When Cs$_2$NaIrCl$_6$ (space group Fm-3m, No. 225) (under uniaxial strain of +0.8% in the [110] direction) is calculated with PET-OMAD-S (machine-learned potential), the volume per atom is 26.6 Å^3/atom.
We ran DD-RSH-CAM on CaLiP (space group P63/mmc) and found that its calculated E$_g$ is 1.87 eV.
When AgCuHgSiSe$_4$ (space group I-4, No. 82) is calculated with HSE06 hybrid DFT, the calculated direct gap E$_g$^dir is 0.85 eV.
When a neutral vanadium vacancy defect in V$_5$Sn (space group Cmmm, No. 65) (under V-rich growth conditions, 2a site at x = 0, y = 0, z = 0) is calculated with r2SCAN meta-GGA, the unrelaxed E$_{form}$ is 1.45 eV and the change in total magnetic moment is 1.8 μ_B.
We ran r2SCAN meta-GGA on V$_4$CrFe (space group P4/mmm, No. 123) and found that its θ$_{CW}$ is -2140 K.
When a (100)-oriented surface of B20 CoSi (space group P2$_1$3, No. 198) (spin-restricted) is calculated with DFT (PBEsol), the E$_{surf}$ is 2.26 J/m^2.
We ran r2SCAN + SOC on free carriers (electrons) in SrAl$_2$Si$_2$O$_8$ (space group P-3c1, No. 165) and found that its S (900 K, doping 1e+18 cm⁻³) is -544 μV/K and its S (900 K, doping 1e+19 cm⁻³) is -348 μV/K.
When a (110)-oriented surface of LiSbF$_4$ (space group P2$_1$3, No. 198) (F termination above Li) is calculated with r2SCAN meta-GGA, the outward displacement of the outermost F atoms relative to the slab centre is 0.41 Å.
We ran r2SCAN meta-GGA on MgRhIrZn (space group F-43m, No. 216) and found that its Fermi-level DOS projected onto Rh 4d orbitals (per eV per Rh atom) is 0.84, its Fermi-level DOS projected onto Ir 5d orbitals (per eV per Ir atom) is 0.87 and its Fermi-level DOS projected onto Zn 3d orbitals (per eV per Zn atom) is 0.032.
We ran r2SCAN+rVV10 on Cs$_2$LiScI$_6$ (space group P-3m1, No. 164) and found that its heat of formation is -1.61 eV per atom.
When CuUSn$_2$S$_5$ (space group Cmc2$_1$, No. 36) is calculated with r2SCAN+rVV10 shifted to the HSE06 gap, the long-wavelength refractive index is 3.14, the high-frequency dielectric constant ε$_∞$ is 9.85, the optical constant n at 589 nm is 3.52, the static electronic birefringence is 0.301, the birefringence at 589 nm is 0.303 and the direct absorption edge (α = 1 μm⁻¹) is 1.04 eV.
We ran r2SCAN meta-GGA on SrDy2S4 (space group Pnma) (at 600 K) and found that its median heat-carrier speed in the most thermally conductive direction is 1.6 km s⁻¹ and its median phonon lifetime (heat-carrying modes, κ$_{max}$ direction) is 3.8 ps.